Within DFT-PBEsol, RbAuTe₂ (space group #194) is found to have a conventional cell volume (8 atoms) of 258.2 Å³.
Cs6Ag3Ta2AsTe4S8 (space group Fddd) was studied in r2SCAN+rVV10, where its unit cell volume (Z = 8) equals 6543 Å³ and its volume per atom equals 34.08 Å³.
Within SevenNet-0 (machine-learned potential), HfFeZn₄ (space group #216) is found to have a volume of the unit cell (24 atoms) of 367.0 Å³.
thortveitite-type Cd₂As₂O₇ (space group #12) was studied in DFT-PBE, where its unit-cell volume equals 315.9 Å³ and its number of formula units Z equals 2.